Calculated properties

With r2SCAN+rVV10, we obtain for V_Te^{×} in Cu2MgSiTe4 (I-42m, tetragonal) (Te-rich) an unrelaxed formation energy E_f of 3.51 eV and a total magnetic moment change ΔM of 0.0 μB.
Calculations on V_W^{×} in ordered W0.75Mo0.25 (Fm-3m, cubic) (site 8c at 0.25 0.25 0.25, W-rich) with r2SCAN yield an unrelaxed formation energy E_f of 3.50 eV and a total magnetic moment change ΔM of 0.0 μB.
With r2SCAN, we obtain for V_B^{×} in YIr4B4 (P4_2/n, tetragonal) (B-rich) an unrelaxed formation energy E_f of 1.78 eV and a total magnetic moment change ΔM of 0.0 μB.
Calculations on a neutral Ir vacancy in NbIr3 (Pm-3m) (Ir-rich) with r2SCAN yield an unrelaxed formation energy E_f of 3.28 eV and a total magnetic moment change ΔM of 0.0 μB.
Calculations on V_S^{×} in K4PdP2S8 (P-1, triclinic) (site 2i at 0.22 0.53 0.82, S-rich) with r2SCAN+rVV10 yield an unrelaxed formation energy E_f of 1.74 eV and a total magnetic moment change ΔM of 0.0 μB.
Calculations on V_H^{×} in Sr2Cu(HSeO3)2(SeO3)2 (P-1, triclinic) (H-rich) with r2SCAN yield an unrelaxed formation energy E_f of 2.95 eV and a total magnetic moment change ΔM of 1 μB.
With r2SCAN, we obtain for a neutral Al vacancy in δ-Ni2Al3 (P-3m1) (site 1a at 0 0 0, Al-rich) an unrelaxed formation energy E_f of 3.35 eV and a total magnetic moment change ΔM of 0.0 μB.
With r2SCAN, we obtain for v_V^{×} in Co2VAl (Fm-3m, cubic) (V-rich) (remark: ends as Co on V's site beside a vacancy of Co) an unrelaxed formation energy E_f of 3.79 eV and a total magnetic moment change ΔM of -2.7 μB.
Calculations on a neutral Mo vacancy in A15 Mo3Si (Pm-3n) (Mo-rich) with r2SCAN yield an unrelaxed formation energy E_f of 2.80 eV and a total magnetic moment change ΔM of 0.0 μB.
With r2SCAN, we obtain for v_Ga^{×} in MAX-phase V2GaC (Ga-rich) an unrelaxed formation energy E_f of 2.47 eV and a total magnetic moment change ΔM of 0.0 μB.
Calculations on a neutral S vacancy in Ga7S10 (R32) (site 9e at 0.18 0 0.5, S-rich) with r2SCAN yield an unrelaxed formation energy E_f of 2.62 eV and a total magnetic moment change ΔM of 0.0 μB.
With r2SCAN, we obtain for a neutral S vacancy in Co8PdS8 (Fm-3m) (site 24e at 0.25 0 0, S-rich) an unrelaxed formation energy E_f of 3.92 eV and a total magnetic moment change ΔM of 3.2 μB.
Calculations on V_Ir^{×} in Ti8Mo2Ir (C2/m, monoclinic) (Ir-rich) with r2SCAN yield an unrelaxed formation energy E_f of 5.47 eV and a total magnetic moment change ΔM of 0.0 μB.
Calculations on V_Sn^{×} in Cu3Au-type Pd3Sn (Sn-rich) with r2SCAN yield an unrelaxed formation energy E_f of 3.65 eV and a total magnetic moment change ΔM of 0.0 μB.
Calculations on a neutral Pt vacancy in MnPt (P4/mmm) (Pt-rich) with r2SCAN yield an unrelaxed formation energy E_f of 2.58 eV and a total magnetic moment change ΔM of 0.0 μB.
With r2SCAN, we obtain for V_Bi^{×} in LaBiO4 (C2/c, monoclinic) (Bi-rich) an unrelaxed formation energy E_f of 11.23 eV and a total magnetic moment change ΔM of 1 μB.